compound	space group	theory	result
LaMg2In2	P4/nmm	DFT (r2SCAN)	energy above the convex hull 39 meV per atom; cohesive energy (E_coh) 2.85 eV/atom; total density of states (TDOS) at EF 0.36 per eV per atom; bare Sommerfeld coefficient 4.20 mJ/(mol K²); calculated density 5.25 g/cm3
Ti2IrSe6	C2/m	r2SCAN+rVV10	energy above the convex hull 36 meV per atom; cohesive energy (E_coh) 4.71 eV/atom; total density of states (TDOS) at EF 0.23 per eV per atom; bare Sommerfeld coefficient 4.95 mJ/(mol K²); calculated density 6.47 g/cm3; formation energy E_f calculated with spin–orbit coupling (SOC) -0.970 eV/atom
C2H10Li2N2O8S2	C2/c	r2SCAN+rVV10	vibrational entropy at 50 K 23 J/(mol K); vibrational entropy at 100 K 81 J/(mol K); vibrational entropy at 200 K 192 J/(mol K); vibrational entropy at 298 K 289 J/(mol K); vibrational entropy at 600 K 536 J/(mol K); vibrational entropy at 1000 K 777 J/(mol K)
stannite-type Cu2HgSnTe4	-	r2SCAN, harmonic	vibrational contribution to the entropy at 298 K using the r²SCAN functional 362.4 J/(mol K); r2SCAN frequency of the highest-lying Γ phonon before the LO-TO correction 187 cm-1; largest imaginary phonon frequency (r2SCAN, given as negative, 0 if none) 0 cm-1; lowest Γ-point optical phonon frequency (r2SCAN, negative if imaginary) 36 cm-1; phonon DOS centroid (r2SCAN) 108 cm-1; r2SCAN zero-point vibrational energy 20.1 meV per atom